Computed values

Compound & Space group & Theory & Remark & Result \\
\hline
YGa$_3$Br$_6$ & P2$_1$/c & r2SCAN+rVV10 & - & EFG V$_{zz}$ (Y) 0.98 ×10²¹ V/m²; quadrupole asymmetry parameter for yttrium 0.41 \\
Y$_3$Mg$_4$Rh$_4$ & Immm & r²SCAN & - & reflectance (λ = 450 nm) 56 %; reflectance (λ = 550 nm) 63 %; reflectance (λ = 633 nm) 65 %; reflectance (λ = 650 nm) 64 % \\
MnGaNO & Pca2$_1$ & mBJ & not the ground state & m$_h$* (harmonic average over directions) 1.191 m₀; largest local spin magnetic moment μ$_{spin}$ 4.408 μ_B \\
ordered AuHgScTe$_{0.5}$S$_{2.5}$ & P1 & HSE06 & - & lowest optical phonon frequency at Γ (imaginary shown as negative) 20.41 cm-1 \\